Simulation summary

TaP (tantalum phosphide) (P6̄m2) by PBEsol -> unit cell volume (Z = 1) 31.06 Å³
La₄AlPt₃Ge₄ (C2) by r2SCAN -> cell volume V 558.8 Å³, number of formula units Z 2, volume per atom 23.28 Å³
SrSn(PO₄)₂ (C2/c) by HSE06 -> unit-cell volume (48 atoms) 648.5 Å³, volume per atom 13.51 Å³
Sc₂Sn₃N₄ (P3̄m1) by LDA -> conventional cell volume 123.5 Å³, number of atoms in the cell 9
As₂Te₂Se (R3̄m) by r2SCAN+D4 -> volume of the unit cell (hexagonal axes) 402.4 Å³, number of atoms in the cell 15
ZrNi₂Sb (P6₃/mmc) by PBEsol -> unit cell volume 124.0 Å³, number of formula units Z 2, volume per atom 15.50 Å³
Ba2Hf2P3I3 (P-6m2) by PET-MAD-S 1.6 (machine-learned potential) -> cell volume V 326.0 Å³, number of formula units Z 1
Sc₆As₃TeSe₂ (C2/m) by PBEsol -> unit cell volume (Z = 2) 493.7 Å³, volume per atom 20.57 Å³
TbNi₂As₂ (Pnma) by r2SCAN -> unit cell volume 335.8 Å³, number of formula units Z 4
CoCu (P6₃/mmc) by MEAM (force field) -> cell volume 46.42 Å³, number of atoms in the cell 4
anatase-type SnO2 (I41/amd) by PBEsol -> unit cell volume 165.4 Å³, number of atoms in the cell 12
AuCu₂Ag (I4̄m2) by r2SCAN+SOC -> unit cell volume (Z = 2) 115.8 Å³, volume per atom 14.47 Å³
BiSb3S4Br4 (Pm) by PBE+D3(BJ) -> volume of the conventional unit cell 314.7 Å³, number of formula units Z 1, volume per atom 26.22 Å³
TlIn3S4 (I-42m) by optB86b-vdW -> unit cell volume 402.7 Å³, number of atoms in the cell 16
Mg4CdPbBi2 (R3m) by r2SCAN -> volume of the conventional unit cell (hexagonal axes) 665.0 Å³, number of atoms in the cell 24
LiNi₅F₁₂ (Cmmm) by PBE+U -> unit cell volume 401.0 Å³, number of atoms in the cell 36
Cu₃NiO₄ (P4/mmm) by r2SCAN+U -> unit-cell volume 77.44 Å³, number of atoms in the cell 8, volume per atom 9.680 Å³
SbCN3 (R-3c) by HSE06 -> volume of the unit cell (hexagonal axes) 285.6 Å³, number of atoms in the cell 30
Li₂NbOsO₆ (R3) by SevenNet-0 (machine-learned potential) -> cell volume V (hexagonal axes, 30 atoms) 321.5 Å³
ZrTiSi₂ (Pmn2₁) by r2SCAN -> conventional cell volume 129.7 Å³, number of formula units Z 2, volume per atom 16.22 Å³
IrCuAl4 (C2/m) by PBEsol -> unit cell volume (12 atoms) 168.5 Å³
Cs₂HfF₆ (cesium hexafluorohafnate) (P3̄m1) by BLYP -> cell volume (9 atoms) 198.6 Å³
W₅Ta₄ (I4/mmm) by PBEsol -> unit cell volume 295.9 Å³, number of atoms in the cell 18
CaBa₃ (Pm3̄m) by PET-OMAD-S (machine-learned potential) -> volume of the conventional unit cell (4 atoms) 215.5 Å³, volume per atom 53.89 Å³